crystal; symmetry; system; functional; remark; result; expt.
monoclinic CoAg2Cu2Al5; Cm; -; PBEsol+DMFT; -; electronic heat capacity coefficient γ 7.72 mJ/(mol K²); -
Y2Ni3IrAs4; P-4m2; -; r²SCAN; -; "energy above hull 98 meV/atom; cohesive energy 4.89 eV/atom; states at Fermi level 0.42 per eV per atom; unenhanced Sommerfeld coefficient 10.0 mJ/(mol K²); density 8.57 g/cm³; formation energy with spin-orbit coupling -0.805 eV/atom"; -
monoclinic Ca5Zn2; C2/c; -; r²SCAN; -; "energy above hull 10 meV/atom; cohesive energy 2.05 eV/atom; states at Fermi level 0.94 per eV per atom; unenhanced Sommerfeld coefficient 15.54 mJ/(mol K²); density 2.36 g/cm³"; -
Ta5Mo; P-3m1; (10-10) surface, 4.0 Å film; PBEsol+DMFT; -; electronic heat capacity coefficient γ 26.292 mJ/(mol K²); -
Sr3Fe2O4Cl2; I4/mmm; -; r2SCAN+U; -; "vibrational entropy (50 K) 22 J/(mol K); vibrational entropy (100 K) 89 J/(mol K); vibrational entropy (200 K) 213 J/(mol K); vibrational entropy (298 K) 305 J/(mol K); vibrational entropy (600 K) 484 J/(mol K); vibrational entropy (1000 K) 622 J/(mol K)"; -
HfPdCuIn; F-43m; -; r²SCAN; -; "lowest optical phonon at the zone centre (negative if imaginary) 110.2 cm⁻¹; mean linear thermal expansion coefficient at 300 K 12.05 10⁻⁶/K; mean Grüneisen parameter at 300 K 2.266; heat capacity at constant pressure at 300 K 100.24 J/(mol K); entropy at 298.15 K 165.48 J/(mol K)"; -
orthorhombic Y3RhPt2InSn2; Amm2; -; r²SCAN; -; "energy above hull 0.0 meV/atom; cohesive energy 5.35 eV/atom; states at Fermi level 0.43 per eV per atom; unenhanced Sommerfeld coefficient 9.09 mJ/(mol K²); density 9.60 g/cm³; formation energy with spin-orbit coupling -1.105 eV/atom"; -
glassy SiAlON (34.4 at.% Si, 1.8 at.% Al, 48.5 at.% O and 15.3 at.% N); -; -; r2SCAN+rVV10; a learned potential made the glass; "vibrational entropy at 300 K 1.53 k_B per atom; zero-point energy 106 meV/atom"; -
Au8GaAl2; C2/m; -; r²SCAN; -; "energy above hull 23 meV/atom; cohesive energy 3.61 eV/atom; states at Fermi level 0.21 per eV per atom; unenhanced Sommerfeld coefficient 5.5 mJ/(mol K²); density 14.86 g/cm³; formation energy with spin-orbit coupling -0.218 eV/atom"; -
trigonal Rh5Cu; P-3m1; -; PBEsol+DMFT; -; electronic heat capacity coefficient γ 21.318 mJ/(mol K²); -
rock salt LaSe; -; -; r²SCAN; -; "superconducting gap 0.080 meV; London penetration depth 44 nm; coherence length 1200 nm; Sommerfeld coefficient with phonon enhancement 4.7 mJ/(K² mol of formula units); states of both spins at Fermi level 0.69 per eV per atom; plasma energy 5.5 eV"; Sommerfeld coefficient 4.4 mJ/(mol K²) (NaCl type, separated from specific heat at medium temperatures)
rhombohedral CuCNSe; R3m; -; PBEsol; -; "heat capacity at constant pressure at 300 K 81.36 J/(mol K); entropy at 298.15 K 115.96 J/(mol K); long-wavelength refractive index (mean over directions) 2.240; birefringence (extraordinary less ordinary index) 0.441"; -
cubic Sr2Ir; Fm-3m; -; r²SCAN; -; "energy above hull 156 meV/atom; cohesive energy 3.68 eV/atom; states at Fermi level 1.02 per eV per atom; unenhanced Sommerfeld coefficient 7.23 mJ/(mol K²); density 6.51 g/cm³; formation energy with spin-orbit coupling -0.065 eV/atom"; -
orthorhombic AcMgPtZn2; Imm2; -; r²SCAN; -; "energy above hull 40 meV/atom; cohesive energy 3.39 eV/atom; states at Fermi level 0.53 per eV per atom; unenhanced Sommerfeld coefficient 6.30 mJ/(mol K²); density 8.89 g/cm³; formation energy with spin-orbit coupling -0.610 eV/atom"; -
hexagonal Ta4InSiC2; P-6m2; -; r²SCAN; -; "energy above hull 98 meV/atom; cohesive energy 7.28 eV/atom; states at Fermi level 0.34 per eV per atom; unenhanced Sommerfeld coefficient 6.40 mJ/(mol K²); density 12.65 g/cm³; formation energy with spin-orbit coupling -0.515 eV/atom"; -
RbBa4O4; I4/m; -; a learned potential, quasi-harmonic to first order, at constant pressure, without any electrons' part, on a structure that the potential relaxed and DFT didn't; -; heat capacity at constant pressure at 300 K by a learned potential 216.0 J/(mol K); -
La6AuAl2; P-62m; -; r²SCAN; -; "energy above hull 62 meV/atom; cohesive energy 4.17 eV/atom; states at Fermi level 1.19 per eV per atom; unenhanced Sommerfeld coefficient 25.29 mJ/(mol K²); density 6.47 g/cm³; formation energy with spin-orbit coupling -0.377 eV/atom"; -
orthorhombic Ba3SiO; Imma; -; PBEsol; -; "lowest optical phonon at the zone centre (negative if imaginary) 12.81 cm⁻¹; mean linear thermal expansion coefficient at 300 K 11.92 10⁻⁶/K; mean Grüneisen parameter at 300 K 1.125; heat capacity at constant pressure at 300 K 121.15 J/(mol K); entropy at 298.15 K 217.35 J/(mol K)"; -
tetragonal RhPd4Pt5; P4/mmm; -; r²SCAN; -; "energy above hull 2 meV/atom; cohesive energy 5.06 eV/atom; states at Fermi level 1.46 per eV per atom; unenhanced Sommerfeld coefficient 34.3 mJ/(mol K²); density 16.65 g/cm³; formation energy with spin-orbit coupling -0.042 eV/atom"; -
tetragonal Ti5CrSb2; I4/mcm; -; r²SCAN; -; "energy above hull 44 meV/atom; cohesive energy 4.38 eV/atom; states at Fermi level 0.73 per eV per atom; unenhanced Sommerfeld coefficient 13.84 mJ/(mol K²); density 6.26 g/cm³; formation energy with spin-orbit coupling -0.384 eV/atom"; -
Ta2NbW; P4/mmm; -; r²SCAN; -; "energy above hull 20 meV/atom; cohesive energy 7.62 eV/atom; states at Fermi level 1.04 per eV per atom; unenhanced Sommerfeld coefficient 9.84 mJ/(mol K²); density 15.27 g/cm³; formation energy with spin-orbit coupling -0.037 eV/atom"; -
glassy Si0.345B0.5N0.155:H (16 at.% H, 2.162 g/cm3); -; -; r2SCAN+rVV10; a learned potential made the glass; "vibrational entropy at 300 K 1.27 k_B per atom; zero-point energy 126 meV/atom"; -
Cu3Nb2S8; P-3m1; on the lattice of Pd3Nb2S8; PBEsol+DMFT; -; electronic heat capacity coefficient γ 27.86 mJ/(mol K²); -
Ba12RhPd5; C2/m; -; r2SCAN+rVV10; -; "energy above hull 6 meV/atom; cohesive energy 3.42 eV/atom; states at Fermi level 0.34 per eV per atom; unenhanced Sommerfeld coefficient 14.2 mJ/(mol K²); density 4.75 g/cm³"; -